DFT results

With r²SCAN, we obtain for tetragonal Al3Ba2In4Zn [No. 115] a unit cell volume (Z = 1) of 263.6 Å³ and a volume per atom of 26.36 Å³.
Calculations on kesterite Cu2ZnSnSe4 [I-4] with PBE+D3(BJ) yield a unit cell volume of 378.4 Å³ and a number of formula units Z of 2.
Calculations on GaAl2 [P-3m1] with PBE yield a conventional cell volume of 51.30 Å³ and a number of atoms in the cell of 3.
With r²SCAN, we obtain for orthorhombic Al6AsP5 [No. 21] a unit cell volume (24 atoms) of 500.6 Å³.
Calculations on Sc4Zr2Al2ON [I4/mmm] with r²SCAN yield a conventional cell volume of 340.7 Å³, a number of formula units Z of 2 and a volume per atom of 17.04 Å³.
With r²SCAN, we obtain for tetragonal AlGaNSb [No. 115] a unit cell volume of 147.6 Å³ and a number of atoms in the cell of 8.
Calculations on hexagonal CaI3Na [No. 188] with r2SCAN+rVV10 yield a cell volume of 378.6 Å³, a number of formula units Z of 2 and a volume per atom of 37.86 Å³.
With r2SCAN+rVV10, we obtain for orthorhombic Pd2Rb2S3 [No. 69] a cell volume of 1417 Å³ and a number of formula units Z of 8.
Calculations on monoclinic Hf4MgSe8 [No. 12] with r²SCAN yield a unit cell volume (26 atoms) of 628.4 Å³ and a volume per atom of 24.17 Å³.
With LAK, we obtain for Cs2HgCl4 [Pnma] a cell volume V (28 atoms) of 1002 Å³.
Calculations on orthorhombic K3NbO2Se2 [No. 42] with rMS-RPBEl yield a unit-cell volume of 1064 Å³ and a number of atoms in the cell of 32.
Calculations on hexagonal IK [No. 194] with r2SCAN+rVV10 yield a cell volume (Z = 2) of 215.4 Å³ and a volume per atom of 53.84 Å³.